Calculated properties

We ran r2SCAN meta-GGA on Pt4Sn5 (P63/mmc) and found that its bulk resistivity times mean free path along the axis where the product is largest is 29.3 ×10⁻¹⁶ Ω m².
When amorphous Si<sub>18.1</sub>Y<sub>17</sub>Ti<sub>2.6</sub>O<sub>52.9</sub>N<sub>9.3</sub> is calculated with a learned potential, the mass density (ρ) is 3.891 g/cm³, the atomic number density is 75.051 atoms/nm³ and the mean cation co-ordination number is 5.267.
When Rb2Cu4Cm4S9 (C2/m) is calculated with r2SCAN meta-GGA, the number of 4p electrons per rubidium atom in filled states is 6.0, the occupied Rb 4p band center relative to the valence band maximum is -10.98 eV, the number of 3d electrons per copper atom in filled states is 9.7, the occupied Cu 3d band center relative to the valence band maximum is -1.92 eV, the per-atom curium 6d orbital population (occupied states) is 2.0 and the per-atom curium 5f orbital population (occupied states) is 7.2.
We ran r2SCAN meta-GGA on Al<sub>2</sub>Si<sub>2</sub>O<sub>7</sub> (No. 15) and found that its highest infrared-active longitudinal optical mode frequency is 1182 cm^-1.
When La incorporated on the Y sublattice (La<sub>Y</sub>) in YPS<sub>4</sub> (No. 142) (lattice site 8a (0 0.25 0.38), growth environment most favourable for its incorporation) is calculated with r2SCAN with HSE06 band edges, the formation energy at the VBM for charge state 0 is 0.07 eV.
We ran r2SCAN shifted to the HSE06 gap on HoZnPO (R-3m) (remark: 4f levels left out) and found that its computed energy difference ΔE (absorption onset minus band gap) is 0.83 eV, its absorption threshold for vertical transitions at α = 10 μm⁻¹ is 3.44 eV, its direct contribution to the absorption coefficient at 589 nm is 0.071 per μm and its ideal solar cell efficiency for a 0.5 μm thick absorber with direct absorption only is 8.0 %.
We ran r2SCAN meta-GGA on Ti<sub>7</sub>Co<sub>3</sub> (No. 186) and found that its volume per atom is 15 Å³ per atom.
When MgLaGa<sub>4</sub> (No. 216) is calculated with DFT (PBEsol), the volume per atom is 20 Å³ per atom.
We ran r2SCAN meta-GGA on Ca<sub>2</sub>YHfAs<sub>4</sub> (No. 10) and found that its minimum Hf–As interatomic distance is 2.74 angstrom, its minimum Y–As interatomic distance is 2.86 angstrom and its minimum Ca–As interatomic distance is 2.93 angstrom.
When the (010) surface of Sc3Ag2Ga4 (C2/m) (8.8 Å film) is calculated with HISS, the computed band gap is 0.0 eV.
When CsBrF<sub>2</sub> (No. 166) ((0001) in-plane biaxial strain of +1.5%, no out-of-plane cell relaxation) is calculated with r2SCAN meta-GGA, the lowest zone-centre optic mode frequency (negative when imaginary) is 64.94 cm^-1, the ⟨ε<sub>∞</sub>⟩ is 2.541, the polarization-averaged long-wavelength refractive index is 1.594 and the Δn (n<sub>e</sub> − n<sub>o</sub>) is 0.223.
We ran r2SCAN+U shifted to the HSE06 gap on HgZnNi2F8 (Cmmm) and found that its absorption threshold for vertical transitions at α = 1 μm⁻¹ is 5.21 eV, its computed energy difference ΔE (absorption onset minus band gap) is 0.97 eV, its absorption threshold for vertical transitions at α = 10 μm⁻¹ is 5.93 eV, its direct contribution to the absorption coefficient at 589 nm is 0.00 per μm and its ideal solar cell efficiency for a 0.5 μm thick absorber with direct absorption only is 0.0 %.